DFT results

r²SCAN+rVV10 and PBEsol+U predicts that AgFe2GaTe4 [I-42m] has an electronic permittivity of 10.9, an ionic permittivity of 1.51, a refractive index of 3.31, a birefringence of 0.170, a reflectance below the gap of 0.287 and an electronic polarisability of 42.2 Å³ per formula unit.
r²SCAN+rVV10 predicts that TlPuSe2 [P63/mmc] has a sizes of spin moments (with spin-orbit coupling, Pu) of 4.64 μB.